Task: estimate the GGA-PBEsol result for ZnSiSe (P3m1) (at 1 gigapascals).
Answer: volume 17.6 Å³ per atom